DFT results

orthorhombic CaCe$_2$Pb$_3$Pt$_2$Rh (Amm2) by r²SCAN => energy above hull (E$_{hull}$) 0.0 meV per atom, cohesive energy 4.79 eV/atom, total DOS at the Fermi energy 0.83 per eV per atom, band value of the electronic specific heat coefficient 17.55 mJ/(mol K²), ρ 11.25 g/cm³, formation enthalpy with spin-orbit coupling -0.849 eV/atom
rhombohedral AlCo$_8$Sc$_3$ (R3m) by r²SCAN => energy above hull (E$_{hull}$) 24 meV per atom, cohesive energy 4.73 eV/atom, total DOS at the Fermi energy 1.05 per eV per atom, band value of the electronic specific heat coefficient 29.6 mJ/(mol K²), ρ 6.56 g/cm³
monoclinic Ge$_4$PtRh (C2/c) by r²SCAN => energy above hull (E$_{hull}$) 99 meV per atom, cohesive energy 4.72 eV/atom, total DOS at the Fermi energy 0.33 per eV per atom, band value of the electronic specific heat coefficient 4.62 mJ/(mol K²), ρ 9.16 g/cm³, formation enthalpy with spin-orbit coupling -0.272 eV/atom
orthorhombic AgGaSc$_3$ (Cmcm) by r²SCAN => energy above hull (E$_{hull}$) 48 meV per atom, cohesive energy 3.94 eV/atom, total DOS at the Fermi energy 0.64 per eV per atom, band value of the electronic specific heat coefficient 7.60 mJ/(mol K²), ρ 5.04 g/cm³
CaLaPd2 (Amm2) by r²SCAN => energy above hull (E$_{hull}$) 0.0 meV per atom, cohesive energy 4.34 eV/atom, total DOS at the Fermi energy 0.55 per eV per atom, band value of the electronic specific heat coefficient 5.20 mJ/(mol K²), ρ 6.66 g/cm³
hexagonal LaPd$_3$Pt$_2$ (P6/mmm) by r²SCAN => energy above hull (E$_{hull}$) 45 meV per atom, cohesive energy 5.27 eV/atom, total DOS at the Fermi energy 0.79 per eV per atom, band value of the electronic specific heat coefficient 11.10 mJ/(mol K²), ρ 12.64 g/cm³, formation enthalpy with spin-orbit coupling -0.654 eV/atom
monoclinic Ge$_2$STe$_3$Y$_6$ (C2/m) by r²SCAN+rVV10 => energy above hull (E$_{hull}$) 15 meV per atom, cohesive energy 5.35 eV/atom, total DOS at the Fermi energy 0.32 per eV per atom, band value of the electronic specific heat coefficient 9.1 mJ/(mol K²), ρ 5.72 g/cm³, formation enthalpy with spin-orbit coupling -1.620 eV/atom
monoclinic NiP$_6$Ru (C2/m) by r²SCAN => energy above hull (E$_{hull}$) 31 meV per atom, cohesive energy 4.37 eV/atom, total DOS at the Fermi energy 0.07 per eV per atom, band value of the electronic specific heat coefficient 1.28 mJ/(mol K²), ρ 4.63 g/cm³
tetragonal AlNi$_3$Si$_4$Y$_2$ (P$\bar{4}$m2) by r²SCAN => energy above hull (E$_{hull}$) 14 meV per atom, cohesive energy 5.27 eV/atom, total DOS at the Fermi energy 0.31 per eV per atom, band value of the electronic specific heat coefficient 7.2 mJ/(mol K²), ρ 5.37 g/cm³
tetragonal Au$_8$Sb (I4/mmm) by r²SCAN => energy above hull (E$_{hull}$) 70 meV per atom, cohesive energy 3.26 eV/atom, total DOS at the Fermi energy 0.30 per eV per atom, band value of the electronic specific heat coefficient 6.30 mJ/(mol K²), ρ 17.07 g/cm³, formation enthalpy with spin-orbit coupling 0.067 eV/atom
tetragonal CoIr$_2$NiTa$_2$Zn$_2$ (P$\bar{4}$m2) by r²SCAN => energy above hull (E$_{hull}$) 19 meV per atom, cohesive energy 5.74 eV/atom, total DOS at the Fermi energy 0.44 per eV per atom, band value of the electronic specific heat coefficient 8.40 mJ/(mol K²), ρ 14.65 g/cm³, formation enthalpy with spin-orbit coupling -0.434 eV/atom
tetragonal AlGa$_2$Ta$_5$ (I4/mcm) by r²SCAN => energy above hull (E$_{hull}$) 32 meV per atom, cohesive energy 6.44 eV/atom, total DOS at the Fermi energy 0.50 per eV per atom, band value of the electronic specific heat coefficient 9.52 mJ/(mol K²), ρ 13.33 g/cm³, formation enthalpy with spin-orbit coupling -0.319 eV/atom
monoclinic Se$_6$TiV$_2$ (C2/m) by r²SCAN+rVV10 => energy above hull (E$_{hull}$) 15 meV per atom, cohesive energy 4.44 eV/atom, total DOS at the Fermi energy 0.25 per eV per atom, band value of the electronic specific heat coefficient 5.40 mJ/(mol K²), ρ 5.35 g/cm³
orthorhombic CoIrRhTi (Pmmm) by r²SCAN => energy above hull (E$_{hull}$) 48 meV per atom, cohesive energy 6.06 eV/atom, total DOS at the Fermi energy 0.65 per eV per atom, band value of the electronic specific heat coefficient 6.16 mJ/(mol K²), ρ 12.41 g/cm³, formation enthalpy with spin-orbit coupling -0.570 eV/atom
Zr6Pd7Ga16 (Fm-3m) by r²SCAN => energy above hull (E$_{hull}$) 50 meV per atom, cohesive energy 4.36 eV/atom, total DOS at the Fermi energy 0.34 per eV per atom, band value of the electronic specific heat coefficient 23.2 mJ/(mol K²), ρ 8.37 g/cm³
orthorhombic B$_4$FeMg (Cmmm) by r²SCAN => energy above hull (E$_{hull}$) 8 meV per atom, cohesive energy 5.40 eV/atom, total DOS at the Fermi energy 0.018 per eV per atom, band value of the electronic specific heat coefficient 0.24 mJ/(mol K²), ρ 4.03 g/cm³
Ag1 Ge1 La4 N1 (Cmcm) by r²SCAN => energy above hull (E$_{hull}$) 52 meV per atom, cohesive energy 4.70 eV/atom, total DOS at the Fermi energy 0.13 per eV per atom, band value of the electronic specific heat coefficient 2.17 mJ/(mol K²), ρ 6.37 g/cm³
Tl2CuCrS4 (Fddd) by r²SCAN => energy above hull (E$_{hull}$) 57 meV per atom, cohesive energy 3.46 eV/atom, total DOS at the Fermi energy 0.27 per eV per atom, band value of the electronic specific heat coefficient 5.04 mJ/(mol K²), ρ 5.59 g/cm³, formation enthalpy with spin-orbit coupling -0.498 eV/atom
tetragonal EuK$_2$Nb$_2$O$_7$ (I4/mmm) by r²SCAN => energy above hull (E$_{hull}$) 0.0 meV per atom, cohesive energy 5.94 eV/atom, total DOS at the Fermi energy 0.31 per eV per atom, band value of the electronic specific heat coefficient 8.9 mJ/(mol K²), ρ 5.10 g/cm³
tetragonal Ca$_2$Ga$_3$Ir$_4$Ta (P$\bar{4}$m2) by r²SCAN => energy above hull (E$_{hull}$) 63 meV per atom, cohesive energy 5.56 eV/atom, total DOS at the Fermi energy 0.41 per eV per atom, band value of the electronic specific heat coefficient 9.7 mJ/(mol K²), ρ 11.05 g/cm³, formation enthalpy with spin-orbit coupling -0.638 eV/atom
orthorhombic CrCuK$_2$S$_4$ (Fddd) by r²SCAN+rVV10 => energy above hull (E$_{hull}$) 44 meV per atom, cohesive energy 3.73 eV/atom, total DOS at the Fermi energy 0.45 per eV per atom, band value of the electronic specific heat coefficient 8.48 mJ/(mol K²), ρ 2.84 g/cm³
Hf4RhAg (P4/mmm) by r²SCAN => energy above hull (E$_{hull}$) 0.0 meV per atom, cohesive energy 6.00 eV/atom, total DOS at the Fermi energy 0.51 per eV per atom, band value of the electronic specific heat coefficient 7.14 mJ/(mol K²), ρ 13.07 g/cm³, formation enthalpy with spin-orbit coupling -0.378 eV/atom
monoclinic KTe$_4$Zr$_2$ (C2/m) by r²SCAN+rVV10 => energy above hull (E$_{hull}$) 0.0 meV per atom, cohesive energy 4.42 eV/atom, total DOS at the Fermi energy 0.41 per eV per atom, band value of the electronic specific heat coefficient 6.79 mJ/(mol K²), ρ 5.00 g/cm³, formation enthalpy with spin-orbit coupling -1.137 eV/atom
orthorhombic CrMo$_2$V$_3$ (Cmmm) by r²SCAN => energy above hull (E$_{hull}$) 42 meV per atom, cohesive energy 4.85 eV/atom, total DOS at the Fermi energy 0.79 per eV per atom, band value of the electronic specific heat coefficient 11.22 mJ/(mol K²), ρ 7.93 g/cm³
tetragonal LiP$_2$PdSr (I$\bar{4}$m2) by r²SCAN => energy above hull (E$_{hull}$) 0.0 meV per atom, cohesive energy 3.84 eV/atom, total DOS at the Fermi energy 0.23 per eV per atom, band value of the electronic specific heat coefficient 2.70 mJ/(mol K²), ρ 4.97 g/cm³
cubic Mn$_9$S$_8$ (Fm$\bar{3}$m) by r²SCAN => energy above hull (E$_{hull}$) 136 meV per atom, cohesive energy 4.02 eV/atom, total DOS at the Fermi energy 0.42 per eV per atom, band value of the electronic specific heat coefficient 16.7 mJ/(mol K²), ρ 3.79 g/cm³
tetragonal B$_2$InRh$_5$Sc$_2$ (P4/mbm) by r²SCAN => energy above hull (E$_{hull}$) 0.0 meV per atom, cohesive energy 5.89 eV/atom, total DOS at the Fermi energy 0.25 per eV per atom, band value of the electronic specific heat coefficient 5.8 mJ/(mol K²), ρ 8.91 g/cm³
ZrRh2Pt8 (C2/m) by r²SCAN => energy above hull (E$_{hull}$) 42 meV per atom, cohesive energy 6.04 eV/atom, total DOS at the Fermi energy 1.03 per eV per atom, band value of the electronic specific heat coefficient 26.7 mJ/(mol K²), ρ 18.16 g/cm³, formation enthalpy with spin-orbit coupling -0.388 eV/atom
tetragonal InSr$_3$ (P4/mmm) by r²SCAN => energy above hull (E$_{hull}$) 65 meV per atom, cohesive energy 2.22 eV/atom, total DOS at the Fermi energy 0.72 per eV per atom, band value of the electronic specific heat coefficient 6.84 mJ/(mol K²), ρ 3.50 g/cm³
TiCrRh6 (P4/mmm) by r²SCAN => energy above hull (E$_{hull}$) 17 meV per atom, cohesive energy 5.50 eV/atom, total DOS at the Fermi energy 0.86 per eV per atom, band value of the electronic specific heat coefficient 16.24 mJ/(mol K²), ρ 10.83 g/cm³
rhombohedral ClHSc (R$\bar{3}$m) by r²SCAN+rVV10 => energy above hull (E$_{hull}$) 0.0 meV per atom, cohesive energy 4.23 eV/atom, total DOS at the Fermi energy 0.20 per eV per atom, band value of the electronic specific heat coefficient 1.38 mJ/(mol K²), ρ 2.95 g/cm³
tetragonal FeGa$_2$Ir$_4$Ni (P4/mmm) by r²SCAN => energy above hull (E$_{hull}$) 8 meV per atom, cohesive energy 5.73 eV/atom, total DOS at the Fermi energy 0.63 per eV per atom, band value of the electronic specific heat coefficient 11.84 mJ/(mol K²), ρ 15.8 g/cm³, formation enthalpy with spin-orbit coupling -0.271 eV/atom